Computed values

crystal; symmetry; case; theory; remark; result; measured
Ta₃₂N₃; P2/m; -; r²SCAN; -; "first-neighbor distance r(Ta–N) 2.05 Å; nearest-neighbour Ta–Ta distance 2.77 Å"; -
Ti2CS; R3m; on the lattice of Hf2CS; HSE; -; calculated bandgap energy 0.00 eV; unstrained Ti2CS (MAX phase, P63/mmc): band gap 0 eV (a metal, no gap)
LiTlAgCl₅; C2/c; -; r2SCAN+rVV10; -; occupied Cl 3p band centre relative to the VBM -2.40 eV; -
LaRhIn₅; P4/mmm; -; r²SCAN; -; energy below which phonons contribute half of the electrical resistivity at 77 K 10 meV; -
NaEuSiO4; Pnma; -; r²SCAN; -; magnetization M 0.86 μB/atom; -
BaCo₂C₂; I4/mmm; -; HSE; -; calculated bandgap energy 0.00 eV; -
Ni₂Al₉; P2₁/c; -; r²SCAN; -; elastic stiffness C46 7.3 GPa; -
V₃WSe₈; Cm; -; r2SCAN+U+rVV10; without LO-TO splitting; highest-frequency Γ mode without LO–TO splitting 352 cm⁻¹; -
alpha-La₂W₂O₉; -; -; r²SCAN; -; bulk modulus K 103 GPa; -
ScRhGe; P6̄2m; -; r2SCAN+rVV10; -; electronic density of states near the Fermi level (within about 0.2 eV) 0.357 states/eV per atom; -
MnAl2Se2S2; C2; -; r²SCAN; -; "mean Mn Bader volume 14.8 Å3; mean Al Bader volume 5.7 Å3; mean Se Bader volume 36.4 Å3; mean S Bader volume 32.6 Å3"; -
L21 Ru₂TiSi; -; -; HSE06+SOC; -; "σ/τ (undoped, 600 K) 0.0063 ×10¹⁸ per Ω m s; σ/τ (undoped, 900 K) 0.12 ×10¹⁸ per Ω m s"; -